Calculated properties

formula; symmetry; method; remark; result
GaGeO3; P-31m, trigonal; r2SCAN, harmonic; -; "lowest optical phonon frequency ω_opt(Γ) in r2SCAN (< 0 if imaginary) 144 cm^-1; frequency of the top phonon branch at Γ at the r2SCAN level, ignoring LO-TO splitting 797 cm^-1; r2SCAN minimum phonon frequency ω_min over cell-doubling modes (< 0 if imaginary) 51 cm^-1; r2SCAN most negative phonon frequency (0 if no imaginary modes) 0 cm^-1; maximum phonon wavenumber at the r2SCAN level 798 cm^-1; r²SCAN mean phonon frequency 395 cm^-1"
Ba2ScNpS6; P21/c, monoclinic; r2SCAN+rVV10; -; "electron effective mass in a direction tilted 17 degrees from the perpendicular to the ab plane 1.7 m_0; effective electron mass at 17° to the a direction 3.7 m_0"
Cmcm SrSn(010) on Pm-3m SrMg(111); -; r2SCAN+rVV10; -; "W_sep 0.83 J/m^2; minimum interfacial distance 2.92 Å; work function of SrSn minus that of SrMg -0.98 eV"
Tl5Te2Cl; I4/mcm, tetragonal; r2SCAN+rVV10; -; "Pugh's ratio B/G 2.22; vl 2.23 km s⁻¹; transverse sound velocity 1.18 km s⁻¹; average sound velocity 1.32 km s⁻¹; Debye temperature TD 124 K; κph,min 0.25 W/mK"
HfTa2NbC4; Pmm2, orthorhombic; PBEsol; -; V/N 11.2 Å3/atom
Hf0.66Ba0.18Al0.16O1.74 glass; -; r2SCAN+rVV10; "a learned potential made the glass; this method failed its lab check; its conductivities tend to be low"; 600 K thermal conductivity by the Allen-Feldman (AF) method 0.794 W/mK
WCo2Pt; I-4m2, tetragonal; r2SCAN; -; "absorptive part of the interband relative permittivity at 0.5 eV 50; absorptive part of the interband relative permittivity at 0.75 eV 45; absorptive part of the interband relative permittivity at 1 eV 39; absorptive part of the interband relative permittivity at 1.25 eV 36; absorptive part of the interband relative permittivity at 1.5 eV 34; absorptive part of the interband relative permittivity at 2 eV 28"
Li3CoFeS4; Cm, monoclinic; r2SCAN; -; theoretical minimum direct band gap 1.06 eV